lanthanum yttrium oxide (LaYO3) in Ibca by HSE -> volume of the unit cell 1320 Å³, number of formula units Z 16
Cs2SrPt2 in Ibam by GGA-PBE -> volume of the conventional unit cell (Z = 4) 852.6 Å³